SiSeS (Cmmm), Hᵢ / hybrid DFT (HSE06) / ε(+/−) − Ev 1.80 eV / Ec − ε(+/−) 1.24 eV
V₃Ba₅O₁₂F apatite, F_O, lattice site 12i, frac. coords [0.09, 0.35, 0.58] / hybrid DFT (HSE06) / ε(+/0) − Ev 3.48 eV / Ec − ε(+/0) 2.20 eV
dilithium naphthalenedicarboxylate (P2₁/c), Cl_O, on the 4e position, fractional coordinates 0.08, 0.04, 0.69 / r²SCAN+rVV10 with HSE06 band edges (remark: further charges may be stable) / ε(+/0) − Ev 1.77 eV / Ec − ε(+/0) 1.49 eV
monoclinic ZrO2 (P21/c), Hf on Zr's site next to interstitial O / hybrid DFT (HSE06) / ε(2+/0) − Ev 0.99 eV / Ec − ε(2+/0) 4.22 eV / ε(0/2−) − Ev 2.46 eV / Ec − ε(0/2−) 2.74 eV
rubidium hexachloroplatinate (Fm3̄m), Ni_Pt / r²SCAN+rVV10 with HSE06 band edges (remark: further charges may be stable) / ε(0/−) − Ev 2.18 eV / Ec − ε(0/−) 0.97 eV / ε(−/2−) − Ev 3.09 eV / Ec − ε(−/2−) 0.06 eV
La₄SiO₈ (Pnma), Nd_La, Wyck. 4c, x/a = 0.01, y/b = 0.25, z/c = 0.01 / r²SCAN with HSE06 band edges (remark: further charges may be stable; 4f levels left out) / ε(0/−) − Ev 5.06 eV / Ec − ε(0/−) 0.64 eV / ε(−/2−) − Ev 5.51 eV / Ec − ε(−/2−) 0.19 eV
IGZO (P2/m), Al_Zn–Vac_Zn center, atomically ordered alloy / DFT (r2SCAN) (remark: the host may rearrange around Al_Zn–v_Zn(+2); a lower state of Al_Zn–v_Zn(+2) may be missing) / ε(2+/−) − Ev -0.05 eV
ZrGe2O6 (C2/c), O vacancy, site 8f at 0.13 0.49 0.95 / DD-RSH-CAM / ε(2+/0) − Ev 4.69 eV / Ec − ε(2+/0) 3.51 eV / ε(0/2−) − Ev 6.93 eV / Ec − ε(0/2−) 1.27 eV
Pb₃Li₁₄Rb₂O₁₄ (Immm), Pb_Li, 16o site at (0.23, 0.34, 0.13) / hybrid DFT (HSE06) / ε(3+/+) − Ev 1.42 eV / Ec − ε(3+/+) 2.00 eV
diamond cubic silicon (Fd3̄m), Gd_Si / r²SCAN with HSE06 band edges (remark: 4f levels left out) / ε(0/−) − Ev 0.81 eV / Ec − ε(0/−) 0.33 eV
PtFeTi₂Sb₂ (I4̄2d), C_Sb / r²SCAN with HSE06 band edges (remark: further charges may be stable) / ε(2+/+) − Ev 0.47 eV / Ec − ε(2+/+) 1.13 eV / ε(+/−) − Ev 0.70 eV / Ec − ε(+/−) 0.90 eV
2H-aluminum nitride, Li_Al–Ti_Al center / PBE0 / ε(+/0) − Ev 0.98 eV / ε(0/−) − Ev 1.70 eV / ε(−/2−) − Ev 4.95 eV
wurtzite BeTe (P63mc), interstitial Cu / r²SCAN with HSE06 band edges / ε(+/0) − Ev 1.99 eV / Ec − ε(+/0) 0.92 eV / ε(0/−) − Ev 2.41 eV / Ec − ε(0/−) 0.50 eV
CaB₄S₇ (Pmn2₁), La_Ca / r²SCAN with HSE06 band edges (remark: further charges may be stable) / ε(+/−) − Ev 2.75 eV / Ec − ε(+/−) 1.03 eV
SrMoO4 (P21/c), Cl on O's site, site 4e at 0.34 0.6 0.01 / r²SCAN with HSE06 band edges (remark: further charges may be stable) / ε(+/0) − Ev 3.94 eV / Ec − ε(+/0) 1.80 eV
Lu2Ge2O7 (P-1), Ge on Lu's site, site 2i at 0.23 0.45 0.24 / DD-RSH-CAM / ε(+/−) − Ev 4.15 eV / Ec − ε(+/−) 2.76 eV